Task: estimate the HSE06 hybrid DFT result for zincblende InN.
Answer: volume of the conventional unit cell (Z = 4) 123.4 Å³

Task: estimate the PET-OMat-S (machine-learned potential) result for CoPt2Fe (P4/mmm).
Answer: volume of the unit cell (Z = 1) 54.84 Å³

Q: What does r2SCAN meta-GGA give for TiCoGe (P-62m)?
A: The volume of the unit cell is 122.9 Å³ and the number of formula units Z is 3.

Q: What does DFT (PBEsol) give for KInSb (C2/m)?
A: The volume of the unit cell is 424.8 Å³ and the number of atoms in the cell is 12.

Task: estimate the RPBE result for Pb3Bi2S6 (Cmcm) (remark: it relaxed far from the starting structure).
Answer: unit cell volume (44 atoms) 1238 Å³

Q: What does r2SCAN+rVV10 give for La2SbTe3 (P4/nmm)?
A: The unit cell volume is 377.4 Å³ and the number of formula units Z is 2.

Q: What does DFT (PBEsol) give for spinel MgV2O4 (Fd-3m) (remark: not the ground state)?
A: The volume of the conventional unit cell is 581.1 Å³ and the number of formula units Z is 8.

Q: What does Stillinger-Weber (force field) give for Cd6HgS6Se (R3m)?
A: The cell volume V (hexagonal axes) is 1061 Å³ and the number of formula units Z is 3.